* BLaPtRh3 (P6/mmm): r²SCAN density of states at the Fermi energy including spin-orbit interaction 0.76 per eV per atom, cohesive energy with SOC 5.87 eV atom⁻¹
* Bi12O20Y (I23): r²SCAN density of states at the Fermi energy including spin-orbit interaction 0.38 per eV per atom
* BiLa4NSi (Cmcm): r2SCAN+rVV10 density of states at the Fermi energy including spin-orbit interaction 0.53 per eV per atom
* Hf3ZrN (Immm): r²SCAN density of states at the Fermi energy including spin-orbit interaction 0.90 per eV per atom, cohesive energy with SOC 6.42 eV atom⁻¹
* C5HfTa5 (C2/m): r²SCAN density of states at the Fermi energy including spin-orbit interaction 0.27 per eV per atom, cohesive energy with SOC 8.19 eV atom⁻¹
* Nb2Se4Ta (C2/m): r²SCAN density of states at the Fermi energy including spin-orbit interaction 0.33 per eV per atom
* Hf5MgN6 (C2/m): r²SCAN density of states at the Fermi energy including spin-orbit interaction 0.23 per eV per atom, cohesive energy with SOC 6.88 eV atom⁻¹
* Bi2NiO6Rh (P21/c): r2SCAN+U density of states at the Fermi energy including spin-orbit interaction 0.27 per eV per atom
* CrV4W5 (P4/mmm): r²SCAN density of states at the Fermi energy including spin-orbit interaction 0.57 per eV per atom, cohesive energy with SOC 6.04 eV atom⁻¹
* Ag3Pd4Sn (I4/mmm): r²SCAN density of states at the Fermi energy including spin-orbit interaction 0.29 per eV per atom
* Pt2SiTb (Pnma): r²SCAN density of states at the Fermi energy including spin-orbit interaction 0.37 per eV per atom
* Sr2PtGeN (P21/m): r²SCAN density of states at the Fermi energy including spin-orbit interaction 0.37 per eV per atom